Calculated properties

monoclinic CaYP₇O₂₀ in C2/c
functional: r2SCAN meta-GGA
c-axis hole effective mass: 12 m_e
hole mass along the b-axis: 37 m_e

orthorhombic Fe₂GaAl in Pmmm, (110) facet
functional: r2SCAN meta-GGA
E_surf: 1.73 J/m2

rhombohedral PbMgF₆ in R3̄
functional: r2SCAN meta-GGA
formation enthalpy: -2.76 eV atom⁻¹

tetragonal Ta₂Te in P4/nmm
functional: r²SCAN+rVV10
incompressibility: 73 GPa

orthorhombic Y₃IrPd₂ in Cmmm
functional: r2SCAN meta-GGA
elastic shear modulus: 37.5 GPa
Young's modulus (Y): 101 GPa
Poisson coefficient: 0.34
D_calc: 8.90 g/cc
bulk modulus (K): 108 GPa
universal anisotropy index A^U: 0.00

2H-MoSe2 in P63/mmc
functional: HSE06+SOC
a-axis electrical conductivity per relaxation time σ/τ of the undoped material at 900 K: 0.0017 ×10¹⁸ per Ω m s
undoped electrical conductivity over relaxation time along the c axis at 900 K: 0.0014 ×10¹⁸ per Ω m s

tetragonal BaAuGa₂Si in I4mm
functional: HSE06 hybrid DFT
calculated bandgap: 0.00 eV

ZnBeS2 in Pna21, at 300 K
functional: r2SCAN meta-GGA
third-order force as a percentage of the second-order force for classical thermal displacements: 17
% of heat-carrying phonon scattering from 4ph processes: 6
100 × κC/(κP + κC): 1

rhombohedral La₃Pd₈Au in R3m
functional: r2SCAN meta-GGA
elastic shear modulus: 32.5 GPa
Young's modulus (Y): 88.6 GPa
Poisson coefficient: 0.36
D_calc: 10.5 g/cc
bulk modulus (K): 109 GPa
universal anisotropy index A^U: 0.52

tetragonal Pd₂Pt₂SeS₃ in P4̄m2
functional: r2SCAN meta-GGA
11 component of the elastic stiffness tensor in Voigt notation: 174 GPa
12 component of the elastic stiffness tensor in Voigt notation: 49.6 GPa
13 component of the elastic stiffness tensor in Voigt notation: 108 GPa
33 component of the elastic stiffness tensor in Voigt notation: 266 GPa
44 component of the elastic stiffness tensor in Voigt notation: 15.6 GPa
66 component of the elastic stiffness tensor in Voigt notation: 9.0 GPa

orthorhombic Ba₂InGaO₅ in Imma, potassium substituting for barium (K_Ba)
functional: DD-RSH-CAM
remark: further charges may be stable
(1+/0) level relative to the valence band maximum: 0.50 eV
(1+/0) level's depth below the conduction band minimum: 3.62 eV
(0/1-) level relative to the valence band maximum: 0.83 eV
(0/1-) level's depth below the conduction band minimum: 3.30 eV

orthorhombic MgPdAl in Imma
functional: r²SCAN+rVV10
signed spin polarisation of the current (majority +, minority −): 0.00 %
rms electron velocity at the Fermi level: 8.13 10⁵ m/s
smallest principal value of the plasma frequency tensor: 4.31 eV
ρλ product: 15.1 10⁻¹⁶ Ω m²
resistivity times electron mean free path along the axis where the product is smallest: 10.9 10⁻¹⁶ Ω m²
ρ0λ along the worst transport axis: 22.1 10⁻¹⁶ Ω m²

orthorhombic LaMg₇Cu₅ in Imm2
functional: r2SCAN meta-GGA
lanthanum 5d occupation number per atom: 3.2
centroid of the occupied La 5d PDOS (EF = 0): -1.57 eV
lanthanum 4f occupation number per atom: 0.1
centroid of the occupied La 4f PDOS (EF = 0): -1.51 eV
copper 3d occupation number per atom: 9.8
centroid of the occupied Cu 3d PDOS (EF = 0): -2.99 eV

Ca2AuIn7 in P-4m2
functional: r2SCAN meta-GGA
average QTAIM charge of Ca: 1.43 e
average QTAIM charge of Au: -1.09 e
average QTAIM charge of In: -0.25 e

MgRhSb in Pnma, 121Sb Mössbauer spectrum
functional: r2SCAN meta-GGA
Sb isomer shift relative to InSb: 1.82 mm/s
Sb quadrupole coupling constant: -4.11 mm/s
Sb-site Vzz: 9.38 ×10²¹ V/m²
electric field gradient asymmetry η at the antimony nucleus: 0.43

CuMn3O8 in R-3m
functional: r²SCAN+U+rVV10
average QTAIM charge of Cu: 1.44 e
average QTAIM charge of Mn: 2.00 e
average QTAIM charge of O: -0.93 e

In₀.₄₇Hf₀.₂₇Sn₀.₁₉W₀.₀₇O₁.₈₄ glass
functional: r²SCAN+rVV10
remark: a learned potential made the glass
mean Born effective charge (BEC) on hafnium atoms: 4.93 e
mean Born effective charge (BEC) on indium atoms: 3.37 e
mean Born effective charge (BEC) on oxygen atoms: -2.25 e
mean Born effective charge (BEC) on tin atoms: 4.14 e
mean Born effective charge (BEC) on tungsten atoms: 6.17 e

LaAu4Al8Si in I4/mmm
functional: r2SCAN meta-GGA
mean Bader atomic volume of lanthanum: 21.8 Å^3
mean Bader atomic volume of gold: 36.9 Å^3
mean Bader atomic volume of aluminum: 8.1 Å^3
mean Bader atomic volume of silicon: 27.7 Å^3

h-holmium manganite
functional: BEEF-vdW
formation enthalpy: -2.75 eV atom⁻¹

monoclinic La(CN₂)Cl in P2₁/m, nitrogen vacancy (V_N), 2e site (0.57, 0.25, 0.84), in equilibrium with the decomposition products of the host
functional: r²SCAN with HSE06 band edges
formation energy at the VBM for charge state +1: -1.10 eV
formation energy at the VBM for charge state 0: 2.57 eV
formation energy at the VBM for charge state -2: 10.37 eV
formation energy at the VBM for charge state -3: 13.81 eV

monoclinic RbPuO(AsO₄) in C2/c
functional: r²SCAN+U
magnitude of the Pu spin magnetic moment with spin-orbit coupling: 3.31 μB
total spin moment (SOC included): 3.85 μB per formula unit

hexagonal TaFe₂ in P6₃/mmc
functional: DFT-LDA
V/N: 12.0 A^3/atom

orthorhombic Ba₆Si₅N₂ in Pmmn
functional: r2SCAN meta-GGA
Drude plasma frequency: 1.73 eV
RMS Fermi velocity: 4.05 ×10⁵ m/s
ρ0 × λ: 69.6 ×10⁻¹⁶ Ω m²
minimum unscreened plasma frequency: 0.43 eV
highest plasma frequency ωp in any direction: 2.93 eV
product of bulk resistivity and mean free path (ρ0λ) along the optimal axis: 24.9 ×10⁻¹⁶ Ω m²

CaAl2Si2-type BaCd₂As₂ in P3̄m1, indium substituting for cadmium (In_Cd), at the defect's most favorable μ limit
functional: r²SCAN+rVV10 with HSE06 band edges
formation energy at the VBM for charge state +1: -0.32 eV
formation energy at the VBM for charge state 0: 0.66 eV